Simulation summary

At the DFT (PBEsol) level, NaCl-type strontium sulphide (uniaxially strained by +3.6% along [111]) shows a minimum optical phonon frequency ω$_{min}$ at the Γ point (imaginary modes negative) of 176.6 cm-1, an orientation-averaged phonon thermal conductivity at 300 K of 10.48 W/m-K, a κ$_L$ (⊥ c, 300 K) of 10.54 W/m-K, a κ$_L$,c(300 K) of 10.36 W/m-K and a mean κ$_{lat}$ of the monoisotopic crystal at T = 300 K of 10.55 W/m-K.

According to r²SCAN+rVV10 with independent particles and HSE06's gap, where absorption reaches 1 per μm, K$_4$ZrTe$_3$Se in Pnma has a photon energy at α = 1 × 10⁴ cm⁻¹ of 3.17 eV.

According to DFT (r2SCAN), Mg2VF6 in P42/mnm (remark: the magnetic order is undecided) has a maximum on-site magnetic moment of 2.26 Bohr magnetons, a magnetic polarization J of 0.34 T and a lowest energy among non-FM spin configurations, referenced to FM of 0.0 meV per magnetic atom.

According to hybrid DFT (HSE06), ordered YCuTe$_{0.5}$Se$_{1.5}$ in Cm has a calculated E$_g$ of 1.7 eV.

According to DFT (PBEsol), Sm$_3$Er$_3$Tl$_2$ in Im$\bar{3}$m has an average linear CTE at 300 K from full quasi-harmonic PBEsol calculations of 15.0 10⁻⁶/K and a magnitude ratio of negative to positive mode contributions to the CTE at 300 K (PBEsol) of 0.0 %.

According to DFT (r2SCAN), L12 LuAl$_3$ has a formation energy of -0.4 eV/atom.

According to DFT (r2SCAN), Ca$_2$Au$_2$Pb in P4/mbm has a formation energy of -0.8 eV/atom.

According to DFT (r2SCAN), NaBaTl$_7$ in P$\bar{6}$m2 (wavelength: 633, thickness: 10) has a yellowness (b*) of 0.00, a chroma √(a*² + b*²) of 1, a solar absorption efficiency of a flat surface of 27 %, a luminous transmittance in daylight (10 nm film) of 19 %, a photon-energy span of the hyperbolic band of 0.00 eV and a reflectivity difference ΔR between polarisations at λ = 633 nm of 5 points.

According to DFT (r2SCAN), Gd$_2$CHF in P3m1 has a crystallographic density D$_x$ of 7.63 g/cm³, a signed distance to the hull of all other phases (positive above) of 22 meV atom⁻¹ and a cohesive energy of 5.34 eV/atom.

At the hybrid DFT (HSE06) level, Cs2SrMgBr6 in P-3m1 shows a calculated direct gap E$_g$^dir of 5.25 eV.

At the DFT (r2SCAN) level, C49 titanium disilicide (100) (film thickness 7.0 Å) shows a surface energy σ of 2.1 J/m².

At the DFT (r2SCAN) level, Rb$_2$Ba$_2$Bi$_4$O$_{11}$ in Pmm2 shows a formation energy of -1.7 eV/atom.

At the r²SCAN+rVV10 level, MgBe$_2$Cl$_6$ in C2/c shows a wavenumber of the softest optical phonon of 78 cm-1, a highest zone-centre vibrational frequency including the LO shift of 645 cm-1, a total width Δω of the hyperbolic spectral ranges of 280 cm-1 and a lowest IR-active phonon frequency of 131 cm-1.

At the DFT (r2SCAN) level, MnNiAs2 in P-3m1 shows a crystallographic density D$_x$ of 7.10 g/cm³, a signed distance to the hull of all other phases (positive above) of 24 meV atom⁻¹, a cohesive energy of 3.75 eV/atom and a N(E$_F$) of 0.49 per eV per atom.

At the r²SCAN, of the electrons alone, at long wavelengths level, Tl$_2$Se$_3$Cl$_2$ in C2 shows a refractive index n of 2.481 and an optical anisotropy Δn of 0.331.

According to hybrid DFT (HSE06), BeCN2 in I-42d has a calculated E$_g$ of 5.8 eV.

At the WC level, ordered Hf$_{0.5}$Zr$_{0.25}$Ti$_{0.25}$O$_2$ in P$\bar{4}$m2 (remark: doubtful) shows a hole effective mass (harmonic mean over directions) of 1.213 m_e.

At the DFT (PBEsol) level, mercuric telluride in F$\bar{4}$3m (remark: doubtful) shows an average linear CTE at 300 K of 5.630 10⁻⁶/K. Experimentally, it has a linear thermal expansion coefficient of 4.8 10⁻⁶/K (300 K).

At the a calculation of effective masses (r²SCAN on HSE06+D3's structure, without spin-orbit coupling) level, NbSe$_2$Br$_2$ in C2/m shows a m$_h$* along the lightest direction of 0.81 m_e, an effective hole mass m$_h$* along the direction of largest mass of 4.94 m_e, a splitting between the top two valence bands at the VBM of 1.06 eV, a minimum interband spacing to the next-higher band over near-edge electron states of 0.81 eV and a minimum energy spacing between the highest and second-highest valence bands near the band edge of 0.82 eV.

According to hybrid DFT (HSE06), Ba$_6$HgSn$_3$Ta$_2$O$_{18}$ in I4/m has a calculated E$_g$ of 2.4 eV.

According to vdW-DF-cx, the (001) surface of PtSiS in P213 (5.8 Å film) has a calculated E$_g$ of 0.9 eV.

At the DFT (r2SCAN) level, MgSO4·H2O in C2/c shows a crystallographic density D$_x$ of 2.58 g/cm³, a signed distance to the hull of all other phases (positive above) of -27 meV atom⁻¹ and a cohesive energy of 4.41 eV/atom. When it is measured, the density is 2.57 g/cm³ (monoclinic, 298 K).

At the DFT (r2SCAN) level, Sr2TiSnO6 in P21/c shows a calculated direct gap E$_g$^dir of 3.63 eV.

According to r²SCANh, LiNbN2 in Fdd2 has a formation energy of -1.1 eV/atom.

According to DFT (r2SCAN), LuCuS$_2$ in R3m has an optical dielectric constant of 7.45, a frequency of the lowest Γ-point optical mode of 43 cm-1, a highest zone-centre vibrational frequency including the LO shift of 368 cm-1 and an average polar-mode frequency ⟨ω⟩ of 139 cm-1.

According to PET-OMat-S (machine-learned potential), W2AgPt in Pmm2 has a formation energy of 0.2 eV/atom.

According to r²SCAN+rVV10, Ag2InGaS4 in I-4 has a crystallographic density D$_x$ of 4.83 g/cm³, a signed distance to the hull of all other phases (positive above) of 0 meV atom⁻¹ and a cohesive energy of 3.63 eV/atom.

At the r²SCAN+U level, ZnCo(PO$_4$)(OH) in P$\bar{1}$ shows a crystallographic density D$_x$ of 3.70 g/cm³ and a signed distance to the hull of all other phases (positive above) of -7 meV atom⁻¹.

According to DFT (LDA), HfNbN in P4/nmm has a V/N of 14 Å3/atom.

At the DFT (r2SCAN) level, MgRhH in P4/mmm shows a phonon-limited resistivity along the most conductive direction at 300 K of 3.29 micro-ohm cm, a resistivity anisotropy ρ$_{max}$/ρ$_{min}$ of 2.18, a phonon-limited resistivity at 77 K from the Ziman formula (r2SCAN) of 0.60 micro-ohm cm, a phonon-limited temperature coefficient of resistivity α (r2SCAN, 300 K) of 0.429 % per K, a Drude momentum relaxation time at T = 300 K calculated with r²SCAN of 27.6 fs and a ħω_p (r²SCAN) of 5.86 eV.

According to HSE06, on the structure from r²SCAN, Cs$_2$CaZnF$_6$ in Fm$\bar{3}$m has an optical dielectric constant ε$_∞$ calculated with HSE06 of 2.35.

At the DFT (r2SCAN) level, Li$_5$YS$_4$ in P2$_1$/m shows a V/N of 18 Å3/atom.